rhombohedral LiMnH$_{3}$ (#161); DFT-r2SCAN; mass density 2.46 g/cm³; energy relative to the most stable decomposition products 50 meV per atom; cohesive energy of the solid 2.54 eV/atom
trigonal CsRbSeO$_{4}$ (#164); DFT-r2SCAN; mass density 3.84 g/cm³; energy relative to the most stable decomposition products 36 meV per atom; cohesive energy of the solid 3.71 eV/atom
Tl2PbZrSe4 (C2/c); r²SCAN+rVV10; mass density 7.56 g/cm³; energy relative to the most stable decomposition products -10 meV per atom; cohesive energy of the solid 4.04 eV/atom
CuCrO2 (P63/mmc); r²SCAN+U; mass density 5.62 g/cm³; energy relative to the most stable decomposition products -52 meV per atom
orthorhombic LiAuS (#70); DFT-r2SCAN; mass density 6.86 g/cm³; energy relative to the most stable decomposition products -6 meV per atom; cohesive energy of the solid 3.48 eV/atom
rhombohedral yttrium amide (#161); r²SCAN+D3; mass density 2.44 g/cm³
SmMg3Rh4 (P4/mmm, No. 123); DFT-r2SCAN; mass density 8.09 g/cm³; energy relative to the most stable decomposition products 52 meV per atom; density of states at the Fermi level 0.43 per eV per atom
SrGe2 (P-3m1); DFT-r2SCAN; mass density 5.08 g/cm³; energy relative to the most stable decomposition products -46 meV per atom; cohesive energy of the solid 3.76 eV/atom; density of states at the Fermi level 0.09 per eV per atom
orthorhombic NpCoGe (#62); DFT-r2SCAN; mass density 11.44 g/cm³; energy relative to the most stable decomposition products -31 meV per atom; cohesive energy of the solid 4.81 eV/atom; density of states at the Fermi level 0.78 per eV per atom
4H-zinc sulphide, initial structure: P63mc; DFT-PBEsol; mass density 4.204 g/cm³; ⟨d$_{NN}$⟩ 2.320 Å; length of lattice vector a 3.787 Å; cell parameter along the c axis 12.40 Å; shortest interatomic distance involving Zn 2.319 Å [measured: a = 3.82, c = 12.48 Å (4H); ZnS (wurtzite, P63mc): density 4.09 g/cm³ (natural mineral)]
Rb2KFeF6 (Fm-3m); DFT-r2SCAN; mass density 3.62 g/cm³; energy relative to the most stable decomposition products -16 meV per atom; cohesive energy of the solid 4.16 eV/atom
TlBi2CuSe4 (R3m); DFT-r2SCAN; mass density 7.56 g/cm³; energy relative to the most stable decomposition products 22 meV per atom; cohesive energy of the solid 2.98 eV/atom
cubic titanium trifluoride; DFT-PBE; mass density 2.83 g/cm³; energy relative to the most stable decomposition products -189 meV per atom; cohesive energy of the solid 5.53 eV/atom; density of states at the Fermi level 0.55 per eV per atom [measured: TiF3 (R-3c): density 2.98 g/cm³, cohesive energy 5.36 eV per atom (heats of formation)]
monoclinic TlLuZrF$_{10}$ (#4); DFT-r2SCAN; mass density 4.93 g/cm³; energy relative to the most stable decomposition products 46 meV per atom; cohesive energy of the solid 5.09 eV/atom
cubic TaAuZn (#216); DFT-r2SCAN; mass density 13.17 g/cm³; energy relative to the most stable decomposition products 287 meV per atom; cohesive energy of the solid 4.19 eV/atom
cubic ZrMo$_{3}$Tc$_{4}$ (#229); DFT-r2SCAN; mass density 10.28 g/cm³; energy relative to the most stable decomposition products 66 meV per atom; cohesive energy of the solid 6.04 eV/atom; density of states at the Fermi level 0.78 per eV per atom
monoclinic KCuGaO$_{3}$ (#15); DFT-r2SCAN; mass density 4.52 g/cm³; cohesive energy of the solid 4.09 eV/atom
cubic potassium cadmium fluoride (#221); vdW-DF3-opt2; mass density 4.07 g/cm³; energy relative to the most stable decomposition products 35 meV per atom
triclinic KCa(OH)$_{3}$ (#1); DFT-r2SCAN; mass density 2.18 g/cm³; energy relative to the most stable decomposition products 44 meV per atom; cohesive energy of the solid 4.07 eV/atom
hexagonal Ta$_{2}$Nb$_{3}$Si$_{3}$B (#193); DFT-PBE; mass density 9.13 g/cm³; energy relative to the most stable decomposition products 11 meV per atom; cohesive energy of the solid 7.03 eV/atom; density of states at the Fermi level 0.42 per eV per atom
hexagonal Ba$_{3}$VN$_{3}$ (#176); DFT-r2SCAN; mass density 4.87 g/cm³; energy relative to the most stable decomposition products 96 meV per atom; cohesive energy of the solid 4.61 eV/atom; density of states at the Fermi level 0.21 per eV per atom
V3Fe3H (P4/mmm); DFT-r2SCAN; mass density 6.87 g/cm³; energy relative to the most stable decomposition products 48 meV per atom; cohesive energy of the solid 4.45 eV/atom; density of states at the Fermi level 0.42 per eV per atom
monoclinic KNa$_{3}$WO$_{5}$ (#12); r²SCAN+rVV10; mass density 4.29 g/cm³; energy relative to the most stable decomposition products 8 meV per atom; cohesive energy of the solid 4.88 eV/atom
K2Pb2Si2O7 (P-3m1); DFT-r2SCAN; mass density 5.19 g/cm³; energy relative to the most stable decomposition products -54 meV per atom; cohesive energy of the solid 5.14 eV/atom